DFT (r2SCAN) run on Al₅Rh₆Ni (Cmmm) finished: C44 = 126 GPa, C55 = 126 GPa, C66 = 94.0 GPa
r²SCAN+rVV10 run on Rb₂S₃(010) (Cmc2₁) deposited on Na₃AgO₂(001) (Ibam) finished: work of separation W_sep = 0.624 J m-2, shortest interfacial contact distance = 2.72 Å, interface dipole barrier = -0.256 eV
DFT (r2SCAN) run on CuTa2O6 (Immm) finished: density of states effective mass for electrons = 2.0 m0, effective DOS N_c (T = 300 K) = 7.3e+19 cm⁻³, energy offset of the next same-spin conduction band = 0.09 eV, effective hole mass = 2.6 m0, density of states effective mass of holes = 3.7 m0, effective density of states in the valence band at 300 K = 1.8e+20 cm⁻³
rVV10 run on SnTiS₃Se (Pm), two-dimensional (2D) nanosheet, 1 layer finished: cleaving energy = 0.37 J m-2
DFT (r2SCAN) run on Ga3O3(AsO4) (R3m) finished: heat of formation = -1.83 eV per atom
r²SCAN+rVV10 with HSE06 band edges run on Hg4BeSe5 (I-4), Al on Be's site, in the growth that favours it most (remark: Its formation energy is below zero at every Fermi level, so either the crystal takes up this defect in bulk, or a competing phase that would limit it isn't listed) finished: charge-state +1 formation energy (E_F at the VB maximum) = -0.87 eV, charge-state 0 formation energy (E_F at the VB maximum) = -0.26 eV
hybrid DFT (HSE06) run on AgScKFrCl₆ (F4̄3m) finished: absorption edge at α = 10 μm⁻¹ = 5.216 eV, 589 nm reflectivity = 7.723 %, index of refraction at 589 nm = 1.770, extinction coefficient at 589 nm = 0.000, index of refraction at 193 nm = 2.143, extinction coefficient at 193 nm = 1.193
r²SCAN+rVV10 run on C₄H₅N₅O₄ (Pc) finished: b-axis electron effective mass = 3.4 m0, electron effective mass m_e* at 17° to [101] = 4.0 m0, electron effective mass m_e* at 13° to [101̄] = 18 m0
r²SCAN+U run on MgCrP2O7 (P21/c) finished: largest sphere-integrated spin magnetic moment = 3.13 μB, relative energy of the lowest-lying non-altermagnetic spin structure (lowest altermagnet taken as zero) = -1.3 meV per magnetic atom
r²SCAN+U run on WMnBaO₆ (P312) finished: energy above the ground-state hull = 32 meV atom⁻¹, theoretical density = 6.01 g/cm3
DFT (r2SCAN) run on Ag₂La₅Sb (I4/mcm) finished: plasma frequency ω_p = 2.08 eV, Fermi-surface rms average of v_F = 2.24 ×10⁵ m/s, electrical resistivity times electron MFP = 27.9 ×10⁻¹⁶ Ω m², minimum plasma energy ħω_p = 2.04 eV, maximum plasma frequency = 2.10 eV, best-axis ρλ = 27.6 ×10⁻¹⁶ Ω m²
PBEsol+SOC run on Cd₃Ti₄ (P6/mmm) finished: DOS near E_F (about ±0.2 eV) = 1.291 states/eV per atom, largest local magnetic moment (spin contribution) = 0.345 μB, max. abs. orbital moment on a single atom = 0.006 μB